Calculated properties

RbKYb<sub>2</sub>P<sub>2</sub> (#99) by r2SCAN+rVV10 -> mean Bader basin volume (Rb) 31.7 Å³, mean Bader basin volume (K) 25.5 Å³, mean Bader basin volume (Yb) 19.2 Å³, mean Bader basin volume (P) 44.9 Å³
Mg<sub>2</sub>Ag<sub>4</sub>Ga<sub>5</sub> (#71) by r²SCAN -> interband ε2 (3 eV) 11, interband ε2 (5 eV) 2.9
KPr(SeO<sub>4</sub>)<sub>2</sub> (#14) by r²SCAN (remark: without LO-TO splitting) -> highest zone-center phonon frequency 974 cm-1
Na<sub>2</sub>CaTiO<sub>4</sub> (#121) by r²SCAN -> mean Bader charge (Na) 0.86 e, mean Bader charge (Ca) 1.57 e, mean Bader charge (Ti) 2.19 e, mean Bader charge (O) -1.37 e